Computed values

crystal, space group, theory, remark, result
Mo₂O₃, #167, r²SCAN+U shifted to the HSE06 gap, -, direct absorption edge (α = 1 μm⁻¹) 2.88 eV; calculated absorption threshold measured from the band-gap energy 0.08 eV; direct absorption edge (α = 10 μm⁻¹) 3.10 eV; absorption coefficient at 589 nm from direct transitions 0.00 per μm; photovoltaic efficiency limit of a 0.5 μm film from direct optical transitions 5.8 %
La₃O₇Pu, #63, r²SCAN shifted to the HSE06 gap, -, direct absorption edge (α = 1 μm⁻¹) 3.16 eV; calculated absorption threshold measured from the band-gap energy 0.20 eV; direct absorption edge (α = 10 μm⁻¹) 5.07 eV; absorption coefficient at 589 nm from direct transitions 0.00 per μm; photovoltaic efficiency limit of a 0.5 μm film from direct optical transitions 2.0 %
BiCl₆Na₂Rb, #146, r²SCAN shifted to the HSE06 gap+SOC, -, direct absorption edge (α = 1 μm⁻¹) 3.98 eV; calculated absorption threshold measured from the band-gap energy 0.00 eV; direct absorption edge (α = 10 μm⁻¹) 3.98 eV; absorption coefficient at 589 nm from direct transitions 0.00 per μm; photovoltaic efficiency limit of a 0.5 μm film from direct optical transitions 0.0 %
C₁₀H₁₂N₂O₂, #4, r²SCAN+rVV10 shifted to the HSE06 gap, -, direct absorption edge (α = 1 μm⁻¹) 3.09 eV; calculated absorption threshold measured from the band-gap energy 0.02 eV; direct absorption edge (α = 10 μm⁻¹) 3.31 eV; absorption coefficient at 589 nm from direct transitions 0.00 per μm; photovoltaic efficiency limit of a 0.5 μm film from direct optical transitions 2.8 %
C₂₀H₃₂CdN₄O₆S₂, #2, r²SCAN+rVV10 shifted to the HSE06 gap, -, direct absorption edge (α = 1 μm⁻¹) 4.06 eV; calculated absorption threshold measured from the band-gap energy 0.05 eV; direct absorption edge (α = 10 μm⁻¹) 4.34 eV; absorption coefficient at 589 nm from direct transitions 0.00 per μm; photovoltaic efficiency limit of a 0.5 μm film from direct optical transitions 0.0 %
B₁₂H₁₂Ra, #159, r²SCAN shifted to the HSE06 gap, -, direct absorption edge (α = 1 μm⁻¹) 7.28 eV; calculated absorption threshold measured from the band-gap energy 0.51 eV; direct absorption edge (α = 10 μm⁻¹) 7.42 eV; absorption coefficient at 589 nm from direct transitions 0.00 per μm; photovoltaic efficiency limit of a 0.5 μm film from direct optical transitions 0.0 %
C₁₂H₈FN₂O₂V, #2, r²SCAN+rVV10 shifted to the HSE06 gap, -, direct absorption edge (α = 1 μm⁻¹) 3.57 eV; calculated absorption threshold measured from the band-gap energy 0.10 eV; direct absorption edge (α = 10 μm⁻¹) 3.75 eV; absorption coefficient at 589 nm from direct transitions 0.00 per μm; photovoltaic efficiency limit of a 0.5 μm film from direct optical transitions 1.0 %
FrI₅Rb₄, #166, r²SCAN+rVV10 shifted to the HSE06 gap, -, direct absorption edge (α = 1 μm⁻¹) 4.81 eV; calculated absorption threshold measured from the band-gap energy 0.02 eV; direct absorption edge (α = 10 μm⁻¹) 5.58 eV; absorption coefficient at 589 nm from direct transitions 0.00 per μm; photovoltaic efficiency limit of a 0.5 μm film from direct optical transitions 0.0 %
AuGaI4, I-4, r²SCAN+rVV10 shifted to the HSE06 gap, -, direct absorption edge (α = 1 μm⁻¹) 2.88 eV; calculated absorption threshold measured from the band-gap energy 0.02 eV; direct absorption edge (α = 10 μm⁻¹) 3.23 eV; absorption coefficient at 589 nm from direct transitions 0.00 per μm; photovoltaic efficiency limit of a 0.5 μm film from direct optical transitions 5.9 %
CuFeO₅RaY, #99, r²SCAN+U shifted to the HSE06 gap, -, direct absorption edge (α = 1 μm⁻¹) 3.19 eV; calculated absorption threshold measured from the band-gap energy 0.57 eV; direct absorption edge (α = 10 μm⁻¹) 3.22 eV; absorption coefficient at 589 nm from direct transitions 0.00 per μm; photovoltaic efficiency limit of a 0.5 μm film from direct optical transitions 2.3 %
F₆K₃Tm, #14, r²SCAN shifted to the HSE06 gap, 4f levels left out, direct absorption edge (α = 1 μm⁻¹) 8.90 eV; calculated absorption threshold measured from the band-gap energy 0.14 eV; direct absorption edge (α = 10 μm⁻¹) 9.58 eV; absorption coefficient at 589 nm from direct transitions 0.00 per μm; photovoltaic efficiency limit of a 0.5 μm film from direct optical transitions 0.0 %
LiScTiO4, Imma, r²SCAN shifted to the HSE06 gap, -, direct absorption edge (α = 1 μm⁻¹) 4.34 eV; calculated absorption threshold measured from the band-gap energy 0.17 eV; direct absorption edge (α = 10 μm⁻¹) 4.89 eV; absorption coefficient at 589 nm from direct transitions 0.00 per μm; photovoltaic efficiency limit of a 0.5 μm film from direct optical transitions 0.0 %
AsBiO₄, #31, r²SCAN shifted to the HSE06 gap, -, direct absorption edge (α = 1 μm⁻¹) 4.51 eV; calculated absorption threshold measured from the band-gap energy 0.07 eV; direct absorption edge (α = 10 μm⁻¹) 4.82 eV; absorption coefficient at 589 nm from direct transitions 0.00 per μm; photovoltaic efficiency limit of a 0.5 μm film from direct optical transitions 0.0 %
NaCmNb4O12, I4/mmm, r²SCAN shifted to the HSE06 gap, -, direct absorption edge (α = 1 μm⁻¹) 3.74 eV; calculated absorption threshold measured from the band-gap energy 0.95 eV; direct absorption edge (α = 10 μm⁻¹) 4.17 eV; absorption coefficient at 589 nm from direct transitions 0.00 per μm; photovoltaic efficiency limit of a 0.5 μm film from direct optical transitions 0.6 %
RbCrF4, C2/c, r²SCAN+U shifted to the HSE06 gap, -, direct absorption edge (α = 1 μm⁻¹) 5.84 eV; calculated absorption threshold measured from the band-gap energy 0.82 eV; direct absorption edge (α = 10 μm⁻¹) 6.87 eV; absorption coefficient at 589 nm from direct transitions 0.00 per μm; photovoltaic efficiency limit of a 0.5 μm film from direct optical transitions 0.0 %
CoF₈H₂Na₂, #12, r²SCAN+U shifted to the HSE06 gap, -, direct absorption edge (α = 1 μm⁻¹) 4.55 eV; calculated absorption threshold measured from the band-gap energy 0.72 eV; direct absorption edge (α = 10 μm⁻¹) 4.67 eV; absorption coefficient at 589 nm from direct transitions 0.00 per μm; photovoltaic efficiency limit of a 0.5 μm film from direct optical transitions 0.0 %
AsCaCuO₄, #74, r²SCAN shifted to the HSE06 gap, -, direct absorption edge (α = 1 μm⁻¹) 3.66 eV; calculated absorption threshold measured from the band-gap energy 0.67 eV; direct absorption edge (α = 10 μm⁻¹) 4.01 eV; absorption coefficient at 589 nm from direct transitions 0.00 per μm; photovoltaic efficiency limit of a 0.5 μm film from direct optical transitions 1.0 %
TlNdMo2O8, P4/nnc, r²SCAN shifted to the HSE06 gap, 4f levels left out, direct absorption edge (α = 1 μm⁻¹) 4.68 eV; calculated absorption threshold measured from the band-gap energy 0.08 eV; direct absorption edge (α = 10 μm⁻¹) 5.00 eV; absorption coefficient at 589 nm from direct transitions 0.00 per μm; photovoltaic efficiency limit of a 0.5 μm film from direct optical transitions 0.0 %
BKO₈P₂Zn, #15, r²SCAN shifted to the HSE06 gap, -, direct absorption edge (α = 1 μm⁻¹) 7.37 eV; calculated absorption threshold measured from the band-gap energy 0.51 eV; direct absorption edge (α = 10 μm⁻¹) 8.28 eV; absorption coefficient at 589 nm from direct transitions 0.00 per μm; photovoltaic efficiency limit of a 0.5 μm film from direct optical transitions 0.0 %
LiMnO₇P₂, #5, r²SCAN+U shifted to the HSE06 gap, -, direct absorption edge (α = 1 μm⁻¹) 3.23 eV; calculated absorption threshold measured from the band-gap energy 0.26 eV; absorption coefficient at 589 nm from direct transitions 0.00 per μm; photovoltaic efficiency limit of a 0.5 μm film from direct optical transitions 2.5 %
CuF₂N₂, #12, r²SCAN+rVV10 shifted to the HSE06 gap, -, direct absorption edge (α = 1 μm⁻¹) 4.98 eV; calculated absorption threshold measured from the band-gap energy 0.04 eV; direct absorption edge (α = 10 μm⁻¹) 5.93 eV; absorption coefficient at 589 nm from direct transitions 0.00 per μm; photovoltaic efficiency limit of a 0.5 μm film from direct optical transitions 0.0 %
Ba3CaO4, Amm2, r²SCAN shifted to the HSE06 gap, -, direct absorption edge (α = 1 μm⁻¹) 4.17 eV; calculated absorption threshold measured from the band-gap energy 0.41 eV; direct absorption edge (α = 10 μm⁻¹) 4.94 eV; absorption coefficient at 589 nm from direct transitions 0.00 per μm; photovoltaic efficiency limit of a 0.5 μm film from direct optical transitions 0.1 %
Al₂O₈PbTi₂, #147, r²SCAN shifted to the HSE06 gap+SOC, -, direct absorption edge (α = 1 μm⁻¹) 5.32 eV; calculated absorption threshold measured from the band-gap energy 0.01 eV; direct absorption edge (α = 10 μm⁻¹) 5.32 eV; absorption coefficient at 589 nm from direct transitions 0.00 per μm; photovoltaic efficiency limit of a 0.5 μm film from direct optical transitions 0.0 %
C₁₀H₈CdCl₂N₂, #50, r²SCAN+rVV10 shifted to the HSE06 gap, -, direct absorption edge (α = 1 μm⁻¹) 4.31 eV; calculated absorption threshold measured from the band-gap energy 0.38 eV; direct absorption edge (α = 10 μm⁻¹) 5.02 eV; absorption coefficient at 589 nm from direct transitions 0.00 per μm; photovoltaic efficiency limit of a 0.5 μm film from direct optical transitions 0.0 %
Ca₂O₇Ta₂, #36, r²SCAN shifted to the HSE06 gap, -, direct absorption edge (α = 1 μm⁻¹) 5.20 eV; calculated absorption threshold measured from the band-gap energy 0.61 eV; direct absorption edge (α = 10 μm⁻¹) 5.64 eV; absorption coefficient at 589 nm from direct transitions 0.00 per μm; photovoltaic efficiency limit of a 0.5 μm film from direct optical transitions 0.0 %
CKMnO₇P, #4, r²SCAN+U shifted to the HSE06 gap, -, direct absorption edge (α = 1 μm⁻¹) 3.68 eV; calculated absorption threshold measured from the band-gap energy 0.20 eV; direct absorption edge (α = 10 μm⁻¹) 3.75 eV; absorption coefficient at 589 nm from direct transitions 0.00 per μm; photovoltaic efficiency limit of a 0.5 μm film from direct optical transitions 0.8 %
Bi3VO7, P-1, r²SCAN shifted to the HSE06 gap, -, direct absorption edge (α = 1 μm⁻¹) 3.85 eV; calculated absorption threshold measured from the band-gap energy 0.02 eV; direct absorption edge (α = 10 μm⁻¹) 4.34 eV; absorption coefficient at 589 nm from direct transitions 0.00 per μm; photovoltaic efficiency limit of a 0.5 μm film from direct optical transitions 0.1 %
KDy(C₂O₄)(SO₄)·H₂O, #14, r²SCAN+rVV10 shifted to the HSE06 gap, 4f levels left out, direct absorption edge (α = 1 μm⁻¹) 5.21 eV; calculated absorption threshold measured from the band-gap energy 0.16 eV; direct absorption edge (α = 10 μm⁻¹) 6.46 eV; absorption coefficient at 589 nm from direct transitions 0.00 per μm; photovoltaic efficiency limit of a 0.5 μm film from direct optical transitions 0.0 %
CrLi₅O₄, #10, r²SCAN+U shifted to the HSE06 gap, -, direct absorption edge (α = 1 μm⁻¹) 4.89 eV; calculated absorption threshold measured from the band-gap energy 0.01 eV; direct absorption edge (α = 10 μm⁻¹) 5.99 eV; absorption coefficient at 589 nm from direct transitions 0.00 per μm; photovoltaic efficiency limit of a 0.5 μm film from direct optical transitions 0.0 %
B₁₅Bi₂K₇O₃₀Pb, #155, r²SCAN shifted to the HSE06 gap+SOC, -, direct absorption edge (α = 1 μm⁻¹) 4.54 eV; calculated absorption threshold measured from the band-gap energy 0.59 eV; direct absorption edge (α = 10 μm⁻¹) 4.73 eV; absorption coefficient at 589 nm from direct transitions 0.00 per μm; photovoltaic efficiency limit of a 0.5 μm film from direct optical transitions 0.0 %
Rb6TeO6, R-3, r²SCAN shifted to the HSE06 gap, -, direct absorption edge (α = 1 μm⁻¹) 3.47 eV; calculated absorption threshold measured from the band-gap energy 0.66 eV; direct absorption edge (α = 10 μm⁻¹) 3.93 eV; absorption coefficient at 589 nm from direct transitions 0.00 per μm; photovoltaic efficiency limit of a 0.5 μm film from direct optical transitions 1.5 %
Mn₄NiO₈, #12, r²SCAN+U shifted to the HSE06 gap, -, direct absorption edge (α = 1 μm⁻¹) 3.36 eV; calculated absorption threshold measured from the band-gap energy 0.63 eV; direct absorption edge (α = 10 μm⁻¹) 3.73 eV; absorption coefficient at 589 nm from direct transitions 0.00 per μm; photovoltaic efficiency limit of a 0.5 μm film from direct optical transitions 1.9 %